According to DFT-r2SCAN, CsCoC4O4 [#82] has a C–O nearest-neighbor distance of 1.16 Å, a Co–C nearest-neighbor distance of 1.74 Å and a Cs–O nearest-neighbor distance of 3.16 Å.
According to DFT-r2SCAN, Ba4RhAu2 [#12] has a Ba–Rh nearest-neighbor distance of 3.05 Å and a Ba–Au nearest-neighbor distance of 3.24 Å.
According to DFT-r2SCAN, Ni2AgAl3 [P4/mmm] has a Ni–Al nearest-neighbor distance of 2.46 Å and an Ag–Al nearest-neighbor distance of 2.82 Å.
According to DFT-r2SCAN, Ti2RhPtGa2 [#187] has a Pt–Ga nearest-neighbor distance of 2.52 Å, a Rh–Ga nearest-neighbor distance of 2.52 Å and a shortest Ti–Ti bond length of 2.60 Å.
According to r²SCAN+U, Ba3Cr2SbO9 [#40] has a Cr–O nearest-neighbor distance of 1.91 Å, a Sb–O nearest-neighbor distance of 1.98 Å and a Ba–O nearest-neighbor distance of 2.84 Å.
At the DFT-r2SCAN level, Ti8V2Fe [#12] shows a Ti–Fe nearest-neighbor distance of 2.39 Å and a Ti–V nearest-neighbor distance of 2.63 Å.
According to DFT-r2SCAN, CaCoSi2 [#166] has a Co–Si nearest-neighbor distance of 2.31 Å and a Ca–Si nearest-neighbor distance of 3.03 Å.
According to DFT-r2SCAN, Rb2YOs3O12 [#166] has an Os–O nearest-neighbor distance of 1.85 Å, an Y–O nearest-neighbor distance of 2.24 Å and a Rb–O nearest-neighbor distance of 3.19 Å.
At the r²SCAN+U+rVV10 level, Fe2PdI8 [#12] shows a Fe–I nearest-neighbor distance of 2.49 Å and a Pd–I nearest-neighbor distance of 2.65 Å.
According to r²SCAN+rVV10, C22H20N6O10Zn [#2] has a Zn–N nearest-neighbor distance of 2.06 Å.
According to DFT-r2SCAN, Sr3MoO6 [#12] has a Mo–O nearest-neighbor distance of 1.92 Å and a Sr–O nearest-neighbor distance of 2.41 Å.
At the r²SCAN+U level, MnPuF6·3H2O [#9] shows an O–H nearest-neighbor distance of 0.97 Å, a H–F nearest-neighbor distance of 1.65 Å, a Mn–F nearest-neighbor distance of 2.06 Å and a Pu–F nearest-neighbor distance of 2.23 Å.
According to DFT-r2SCAN, VWMnCo9 [#160] has a shortest Co–Co bond length of 2.44 Å, a V–Co nearest-neighbor distance of 2.49 Å, a W–Co nearest-neighbor distance of 2.51 Å and a Mn–Co nearest-neighbor distance of 2.52 Å.
According to DFT-r2SCAN, LiBa3IrO6 [#15] has an Ir–O nearest-neighbor distance of 1.93 Å, a Li–O nearest-neighbor distance of 2.17 Å and a Ba–O nearest-neighbor distance of 2.61 Å.
According to DFT-r2SCAN, La2NiAu [#26] has a Ni–Au nearest-neighbor distance of 2.87 Å, a La–Ni nearest-neighbor distance of 2.96 Å and a La–Au nearest-neighbor distance of 3.08 Å.
According to DFT-r2SCAN, Sc2MgFe [P4/mmm] has a Sc–Fe nearest-neighbor distance of 2.75 Å and a shortest Mg–Mg bond length of 3.23 Å.
According to DFT-r2SCAN, La2MgAu4Zn3 [#115] has an Au–Zn nearest-neighbor distance of 2.57 Å, a Mg–Au nearest-neighbor distance of 2.70 Å and a La–Zn nearest-neighbor distance of 3.32 Å.
At the DFT-r2SCAN level, Ag3BiSe4 [#12] shows an Ag–Se nearest-neighbor distance of 2.59 Å and a Bi–Se nearest-neighbor distance of 2.90 Å.
At the DFT-r2SCAN level, La12Cr5C15 [P-62m] shows a shortest C–C bond length of 1.34 Å, a Cr–C nearest-neighbor distance of 1.81 Å and a La–C nearest-neighbor distance of 2.57 Å.
According to DFT-r2SCAN, Zr2Pd4Pt [C2/m] has a Zr–Pt nearest-neighbor distance of 2.76 Å, a Zr–Pd nearest-neighbor distance of 2.79 Å and a shortest Pd–Pd bond length of 2.81 Å.
At the DFT-r2SCAN level, TaCoGa2 [#123] shows a Co–Ga nearest-neighbor distance of 2.47 Å and a Ta–Ga nearest-neighbor distance of 2.83 Å.
At the r²SCAN+rVV10 level, GeTaSe4 [#12] shows a Ta–Se nearest-neighbor distance of 2.58 Å and a Ge–Se nearest-neighbor distance of 2.60 Å.
At the r²SCAN+rVV10 level, C10H6Br2Cl4CuN2 [#15] shows a C–H nearest-neighbor distance of 1.08 Å, a C–N nearest-neighbor distance of 1.34 Å, a shortest C–C bond length of 1.38 Å, a C–Cl nearest-neighbor distance of 1.72 Å, a C–Br nearest-neighbor distance of 1.89 Å and a Cu–N nearest-neighbor distance of 1.99 Å.
At the DFT-r2SCAN level, MgNi5Al6 [Cmmm] shows a Ni–Al nearest-neighbor distance of 2.44 Å and a Mg–Al nearest-neighbor distance of 2.61 Å.
At the DFT-r2SCAN level, LiCrN2 [#33] shows a Cr–N nearest-neighbor distance of 1.76 Å and a Li–N nearest-neighbor distance of 2.08 Å.
At the DFT-r2SCAN level, Au2Si [#33] shows an Au–Si nearest-neighbor distance of 2.47 Å.
According to r²SCAN+U+rVV10, Na2VBr2Cl2 [#65] has a V–Cl nearest-neighbor distance of 2.52 Å, a V–Br nearest-neighbor distance of 2.67 Å and a Na–Cl nearest-neighbor distance of 2.75 Å.
At the DFT-r2SCAN level, ZrIn2Al [P4/mmm] shows a shortest In–In bond length of 3.01 Å and a Zr–Al nearest-neighbor distance of 3.01 Å.
According to r²SCAN+rVV10, K2LaCeS4 [#10] has a Ce–S nearest-neighbor distance of 2.88 Å, a La–S nearest-neighbor distance of 2.90 Å and a K–S nearest-neighbor distance of 3.21 Å.
According to DFT-r2SCAN, CsRb6Au2O [#1] has a Rb–O nearest-neighbor distance of 2.71 Å, a Cs–Au nearest-neighbor distance of 3.50 Å and a Rb–Au nearest-neighbor distance of 3.53 Å.
At the DFT-r2SCAN level, Ca2PdP3 [#14] shows a shortest P–P bond length of 2.18 Å, a Pd–P nearest-neighbor distance of 2.35 Å and a Ca–P nearest-neighbor distance of 2.90 Å.
At the r²SCAN+rVV10 level, FeTe [Cmme] shows a Fe–Te nearest-neighbor distance of 2.61 Å.